DFT results

compound; system; functional; ε∞ (scissor-corrected to the HSE06 gap); static dielectric constant with the band gap corrected to the HSE06 value
CuAu-I GaAlAs₂; carriers: both; PBEsol, with the gap widened to HSE06's; 9.5; 11.5